formula, space group, method, remark, ω_max(Γ) [cm-1]
H4GeNBr3, R3, SevenNet-0+D3(BJ) (machine-learned potential), without LO-TO splitting, 3262
Al₃PAs₂, "P6₃mc, no. 186", PBEsol, without LO-TO splitting, 447